According to HSE06, CrF5 in #57 has a calculated minimum direct band gap of 3.13 eV.
At the r²SCAN+rVV10 level, CaGa2Te4 in #66 (T = 300 K) shows a κph ∥ a of 2.3 W m⁻¹ K⁻¹, a κL along b of 1.1 W m⁻¹ K⁻¹ and a κL along c of 1.1 W m⁻¹ K⁻¹.